{"compound": "Sn2Ni4SrBa", "space_group": "P-6m2", "system": "119Sn Mössbauer spectrum", "method": "r²SCAN", "Sn isomer shift δ (vs. CaSnO3 or SnO2) [mm/s]": 1.55, "quadrupolar splitting for Sn [mm/s]": -1.69, "main component V_zz of the EFG tensor at Sn [×10²¹ V/m²]": 20.4, "Sn quadrupolar asymmetry parameter η_Q": 0.00}